hexagonal CePdSb in P63/mmc was studied in HSE06, where its conventional cell volume equals 148.7 Å³ and its number of atoms in the cell equals 6.
monoclinic TiSn2Se6 in C2/m was studied in rev-vdW-DF2, where its conventional cell volume equals 444.1 Å³ and its number of formula units Z equals 2.
Within r2SCAN, monoclinic ordered Sc0.5Al0.5N in P2/m is found to have a conventional cell volume (12 atoms) of 118.6 Å³ and a volume per atom of 9.885 Å³.
orthorhombic LiC in Immm was studied in AM05, where its conventional cell volume equals 93.44 Å³ and its number of atoms in the cell equals 8.
Within MACE-MPA-0 (machine-learned potential), cubic Ti6Ga2O in Fm-3m is found to have a conventional cell volume of 543.8 Å³ and a number of formula units Z of 4.
hexagonal ordered Ge1.5Sn1.5N4 in P-6 was studied in r2SCAN, where its conventional cell volume (14 atoms) equals 200.1 Å³.
monoclinic CrTi2NbN4 in C2/m was studied in PBEsol, where its conventional cell volume (16 atoms) equals 150.0 Å³ and its volume per atom equals 9.375 Å³.
monoclinic WMo2AlN4 in Cm was studied in MACE-MPA-0 (machine-learned potential), where its conventional cell volume equals 190.9 Å³ and its number of atoms in the cell equals 16.
trigonal ordered Mg0.25Cd0.75S in P3m1 was studied in PET-OMat-S (machine-learned potential), where its conventional cell volume (8 atoms) equals 203.2 Å³.
Within PBE, rhombohedral ordered In0.5Al0.5Sb in R3m is found to have a conventional cell volume (hexagonal axes, 12 atoms) of 398.1 Å³.
monoclinic CsBiF4 in C2 was studied in PET-MAD-S 1.6 (machine-learned potential), where its conventional cell volume equals 243.8 Å³ and its number of formula units Z equals 2.
Within r2SCAN, tetragonal YbGa2Al2 in I4/mmm is found to have a conventional cell volume (10 atoms) of 190.3 Å³ and a volume per atom of 19.03 Å³.
cubic SrHfO3 in Pm-3m was studied in AM05, where its conventional cell volume equals 68.89 Å³ and its number of atoms in the cell equals 5.
Within r2SCAN, Zn3ScN3 in P63/mmc is found to have a conventional cell volume (Z = 2) of 159.0 Å³.
Within BEEF-vdW, BaCaIrAgN in Imma is found to have a conventional cell volume of 466.5 Å³ and a number of atoms in the cell of 20.
TmFe2Ni in P63/mmc was studied in PBE, where its conventional cell volume (24 atoms) equals 353.8 Å³.